Computed values

| crystal | symmetry | case | method | result | observed |
|---|---|---|---|---|---|
| AgAlTe2 | I-42d | at 1.5 GPa | hybrid DFT (HSE06) | a-axis length 6.317 Å; unit cell dimension c 11.97 Å; density ρ 5.423 g/cm³; average nearest-neighbor distance ⟨d<sub>NN</sub>⟩ 2.650 Å; shortest Al–neighbor distance in the first coordination shell 2.608 Å; distance from Al to its farthest first-shell neighbor 2.608 Å | AgAlTe2 (chalcopyrite, I-42d) at ambient pressure: a = 6.309, c = 11.85 Å (298 K) |
| La3Ir2 | R-3 | Ba substituting for La (14-fold site), 1 in 18 | DFT (r2SCAN) | a-axis length 8.930 Å; unit cell dimension c 17.54 Å; average bond length at the dopant site (14 nearest neighbors) 3.397 Å; lattice volume change on a per-atom basis 0.543 % | - |